Calculated properties

compound; symmetry; system; experiment; method; remark; result
In4Sn3O12; P1; interstitial O; -; r2SCAN with HSE06 band edges; -; "unpaired-electron count n_unp at a net charge of +3 1; unpaired-electron count n_unp at a net charge of +2 0.00; unpaired-electron count n_unp at a net charge of +1 1; unpaired-electron count n_unp at a net charge of 0 0.00; unpaired-electron count n_unp at a net charge of -2 0.00"
Ca2AlF7; Pnma; free holes; -; r2SCAN + SOC; The holes are so heavy that they may hop rather than move in bands, which the calculation assumes; "peak thermoelectric power factor per relaxation time at 300 K 6.2 ×10¹⁰ W/(m K² s); peak thermoelectric power factor per relaxation time at 600 K 5.9 ×10¹⁰ W/(m K² s); peak thermoelectric power factor per relaxation time at 900 K 6.1 ×10¹⁰ W/(m K² s)"
GaP(110)/ZnSe(110) heterostructure; -; -; -; r2SCAN+rVV10 with HSE06 band edges; -; "valence band offset (GaP relative to ZnSe) 0.397 eV; conduction band offset (GaP relative to ZnSe) 0.268 eV"
W3MoS4Te4; P3m1; -1% biaxial strain in the (0001) plane; -; r2SCAN+D3(BJ); -; lowest ω_opt(Γ) (< 0 if imaginary) 15.75 1/cm
RbLi2CuSe2; I4/mmm; -; -; r2SCAN + SOC; -; "spin-orbit-induced spin splitting in the valence band 0.00 meV; valence-band spin-splitting coefficient α 0.00 eV Å; CB spin splitting 0.00 meV; CB spin-splitting coefficient α 0.00 eV Å"
MgSi2O5; Cmcm; (001) face, 9.6 Å film; -; HSE06; -; theoretical minimum direct energy gap 5.248 eV
Ga2SbP; R3m; -; -; HSE06; without spin-orbit coupling; theoretical Eg 0.16 eV
body-centered cubic barium metal; -; -; shear modulus = 4.9 GPa (bcc), Young's modulus = 12.4 GPa (bcc), Poisson's ratio = 0.28 (bcc, polycrystal, derived from measured elastic moduli), C11 = 12.6 GPa (single crystal), C12 = 8 GPa (single crystal); B3LYP; -; "G (polycrystalline average) 5.05 GPa; orientation-averaged Young's modulus 12.7 GPa; orientation-averaged Poisson's ratio 0.254; elastic constant C11 11.0 GPa; elastic constant C12 7.4 GPa; elastic constant C13 7.4 GPa"
ZnV2O4; I41/a; -; "ZnV2O4 (spinel): Néel temperature = 40 K (collinear order); ZnV2O4 (spinel, Fd-3m): Curie-Weiss temperature = -850 K (approximate, Curie-Weiss fit)"; r2SCAN; -; "AFM–PM transition temperature TN 65 K; magnetic transition temperature (MFA) 199 K; ΘCW -44 K; speed of the fastest magnons 16 km s⁻¹; slowest spin-wave velocity vsw 11 km s⁻¹"
SrYCoO4; Cmcm; -; -; HSE06; -; "theoretical min. direct gap 2.75 eV; theoretical band gap including spin-orbit coupling 2.72 eV"
RbNa2CuS2; I4/mmm; -; -; PBEsol+D3(BJ); without LO-TO splitting; ω_max(Γ) 452 1/cm
SrRuO3 (SRO); I4/mcm; dilute Bi dopant; -; r2SCAN; it replaces Sr; "enthalpy of solution at saturation 0.66 eV; solute misfit volume 1.2 Å³ per solute atom"
BaSrGe; Pnma; electron carriers; -; r2SCAN + SOC; The undoped crystal's own electrons and holes change the coefficient by 10 μV/K or more up to 10¹⁸ per cm³ at 300 K, up to 10¹⁹ at 600 K and up to 10¹⁹ at 900 K, and the second set's often at heavier doping and lower temperature too. Those values hang on the gap, and on giving electrons and holes the same relaxation time. r2SCAN usually makes a gap too narrow. HSE06 gives these bands a gap of 0.36 eV; "thermoelectric power (TEP) at 600 K with doping of 1e+18 per cubic centimetre -80 μV K⁻¹; thermoelectric power (TEP) at 600 K with doping of 1e+19 per cubic centimetre -192 μV K⁻¹; thermoelectric power (TEP) at 600 K with doping of 1e+20 per cubic centimetre -91 μV K⁻¹"
AgPtO3; R-3; -; -; r2SCAN; -; "Pt–O nearest-neighbor distance 1.99 Å; Ag–O nearest-neighbor distance 2.24 Å"
RuBiSb; P21/c; -; -; r2SCAN; -; "principal EFG component Vzz at the Ru site 13.4 ×10²¹ V/m²; asymmetry parameter η of the Ru EFG tensor 0.69; magnitude of e²qQ/h at the Ru site 149 MHz; highest nuclear quadrupole resonance frequency of ruthenium 41.6 MHz; principal EFG component Vzz at the Bi site -57.1 ×10²¹ V/m²; asymmetry parameter η of the Bi EFG tensor 0.81"
Sn7C; P-43m; -; -; r2SCAN; -; lowest ω_opt(Γ) (< 0 if imaginary) 44.48 1/cm
La3SiBr3; I4132; -; -; r2SCAN+rVV10; -; "occupation n_4p per Br atom 5.3; Br 4p-band center vs. EF (occupied states) -5.48 eV"
La3Y2In; P-1; -; -; r2SCAN; -; "hull distance 60 meV/atom; crystal binding energy relative to isolated atoms 3.94 eV/atom; mass per unit volume 6.02 g/cc"
Rb2NbBr2I4; C2/m; -; -; vdW-DF; doubtful: a missing or small moment may come from starting with too little spin, or none; density of states N(E) averaged over approximately EF ± 0.2 eV 1.130 states/eV per atom
Mg3AgGa2; P4/mmm; -; -; r2SCAN; -; ΔHf -0.14 eV/atom
SrGaF5; C2/c; electron carriers; -; r2SCAN + SOC; -; "peak thermoelectric power factor per relaxation time at 300 K 3.2 ×10¹⁰ W/(m K² s); peak thermoelectric power factor per relaxation time at 600 K 8.8 ×10¹⁰ W/(m K² s); peak thermoelectric power factor per relaxation time at 900 K 16 ×10¹⁰ W/(m K² s)"
CuZn2AlSe4; I-42m; N_i center; -; the study of a defect (r2SCAN, against HSE06's band edges); -; "E_f(defect) at EF = (EV + EC)/2 for the most favorable chemical potentials 3.84 eV; formation energy of the interstitial with the Fermi level at midgap, referenced to the pure element 2.81 eV"
CaMo2O4; Pmmn; -; -; HSE06; -; theoretical Eg 2.82 eV
InGa7O12; P-1; Mg_In center; -; r2SCAN with HSE06 band edges; further charges may be stable; "zero-phonon line energy E_ZPL for capture of an electron by the defect with charge 0 2.57 eV; relaxation energy E_rel (electron capture, initial charge 0) 1.12 eV; mean phonon energy Eph for capture of an electron by the 0 charge state 56 meV; HR factor S, lower limit (e⁻ capture, charge state 0) 20.1; classical ΔEb for nonradiative electron capture at charge 0 0.47 eV; photoluminescence peak energy for radiative recombination of a conduction-band electron with the defect in charge state 0 1.45 eV"